{"compound": "tetragonal Hf4MnFe3", "space_group": "P4/mmm", "method": "r2SCAN", "total spin moment [μB per formula unit]": 1.37}
{"compound": "orthorhombic ZrTa2C3", "space_group": "Immm", "method": "r2SCAN", "total spin moment [μB per formula unit]": 0.00}
{"compound": "hexagonal LaRu3Sn2", "space_group": "P6/mmm", "method": "PBE+rVV10L", "remark": "another spin order may be lower", "total spin moment [μB per formula unit]": 1.00}
{"compound": "orthorhombic VOCl", "space_group": "Pmmn", "method": "LDA (VWN)", "remark": "other calculations of this phase find no net moment", "total spin moment [μB per formula unit]": 2.00}